Calculations on tetragonal PdGa8 (I4/mmm) with r2SCAN yield a mean Bader basin volume (Pd) of 17.7 Å³ and a mean Bader basin volume (Ga) of 17.7 Å³.

With r2SCAN, we obtain for monoclinic Sc2NiGa3 (Cm) a bulk modulus of 102 GPa.

Calculations on a neutral phosphorus vacancy defect (Vac_{P}) (site 1 of 5) in monoclinic InGa5P5As (Cm) (simulation box of 36 atoms) with HSE06 yield a computed widest gap near the Fermi level of 0.484 eV and a computed gap between filled and empty levels of 0.000 eV.

With r2SCAN+rVV10, we obtain for cubic CuGaCr4Te8 (F-43m) a computed band gap with spin-orbit coupling of 0.00 eV.

With PBEsol, we obtain for trigonal ZrVCSi (P-3m1) (remark: without LO-TO splitting) a highest zone-center phonon of 626 cm⁻¹.

Calculations on scheelite-type barium molybdate (I41/a) (uniaxial ε_[100] = +3%, ε⊥ = 0) with HSE06 (remark: doubtful) yield a hole mass (harmonic mean over directions) of 3.478 m_e.

Calculations on Ti3CuZn2 (P4/mmm) with r2SCAN yield a states at the Fermi level per eV per atom of its element (Ti 3d) of 0.87, a states at the Fermi level per eV per atom of its element (Cu 3d) of 0.13 and a states at the Fermi level per eV per atom of its element (Zn 3d) of 0.017.

Calculations on monoclinic Sc2V4Si3C3 (C2/c) with r2SCAN yield a colour CIELAB (L*) of 74, a colour CIELAB (a*) of 2, a colour CIELAB (b*) of 2 and a colour CIELAB (C*) of 3.

With r2SCAN with HSE06 band edges, we obtain for a phosphorus-on-germanium substitution (P_{Ge}) in BaSi2-type barium digermanide (Wyckoff 4c, x = 0.2, y = 0.25, z = 0.46) (remark: further charges may be stable) a transition level above valence band (+1/-1) of 0.90 eV and a transition level below conduction band (+1/-1) of 0.09 eV.

Calculations on monoclinic Cs2Mg2Te2Se (C2/m) with r2SCAN+rVV10 yield a field gradient Vzz (Cs) of 5.94 ×10²¹ V/m², a field gradient's asymmetry (Cs) of 0.67, a quadrupole coupling size (Cs) of 0.492 MHz, a highest NQR line (Cs) of 0.101 MHz, a field gradient Vzz (Mg) of -0.89 ×10²¹ V/m² and a field gradient's asymmetry (Mg) of 0.40.

With HSE06, we obtain for triclinic CuZn2P2O8 (001) (P-1) (d_slab = 18.4 Å) a surface electron affinity of 4.85 eV.

Calculations on TiMnCo4Ge2 (R-3m) with r2SCAN yield a magnetic moment of 0.88 μB per atom. When Co2Mn0.5Ti0.5Ge (alloy, Fm-3m) is measured, the saturation moment per atom is 0.85 μB (low temperature compared to Tc, SQUID magnetometry).

Calculations on monoclinic Ce4Ni6Al23 (C2/m) with r2SCAN yield a largest spin moment within a sphere of 0.78 μB.

Calculations on cubic MgS (magnesium sulphide) (F-43m) (geometry: r2SCAN) with DD-r2SCANH yield a computed least direct gap of 5.69 eV.

Calculations on KInMo3O8 (P63mc) with HSE06 yield a computed least direct gap of 1.84 eV.

Calculations on ZrCoGe (Pnma) with r2SCAN yield an elastic constant (C11) of 258 GPa, an elastic constant (C12) of 80.0 GPa, an elastic constant (C13) of 94.0 GPa, an elastic constant (C22) of 219 GPa, an elastic constant (C23) of 130 GPa and an elastic constant (C33) of 263 GPa.

Calculations on Ba2Pd2Zn (Immm) with r2SCAN yield a computed band gap of 0.00 eV.

Calculations on orthorhombic SrBe4O5 (Cmm2) with HSE06 yield a computed band gap of 4.99 eV.

Calculations on rhombohedral Tl4YNp3S8 (R-3m) with r2SCAN+rVV10 shifted to the HSE06 gap yield a refractive index at long wavelengths of 2.77, an electronic permittivity of 7.65, a refractive index at 589 nm of 3.43, a birefringence at long wavelengths of 0.221, a birefringence at 589 nm of 0.844 and an onset of direct absorption at 1 per μm of 1.67 eV.

With ensemble Monte Carlo (on r2SCAN's valleys corrected by HSE06, with an input set by hand), we obtain for anti-Ruddlesden–Popper Ca4Bi2O (bands: hse06, direction: fastest, kelvin: 300, field: 300, length: 50, screening: 0.145) (remark: with an input chosen by hand, with imaginary phonons left out) a maximum drift velocity of electrons of 1.27 10⁷ cm/s, a field at which electrons reach 90% of their maximum velocity of 95 kV/cm, a field at the electrons' peak velocity of 120 kV/cm, a fall of the electrons' velocity between the field of its maximum and twice that field of 36 %, a drift velocity of electrons at 300 kV/cm of 0.74 10⁷ cm/s and a mean energy of electrons at 300 kV/cm of 0.618 eV.

With r2SCAN, we obtain for cubic ZrTaW4 (F-43m) a shear modulus of 102 GPa, a Young's modulus of 270 GPa, a Poisson ratio of 0.32, a density of 15.6 g/cm³, a hydrostatic bulk modulus of 248 GPa and a universal anisotropy index of 0.10.

Calculations on Al2InGaPSb3 (Amm2) with AM05 yield a lowest optical phonon at the zone centre (negative if imaginary) of 28.59 cm⁻¹.

With r2SCAN+SOC, we obtain for tetragonal Ta5Mo (110) (P4/mmm) (d_slab = 4.6 Å) a work function of 4.65 eV.

With r2SCAN+rVV10, we obtain for cubic Cs2LiEuI6 (Fm-3m) a band centre from the Fermi level (filled shells, I 5p) of -1.25 eV.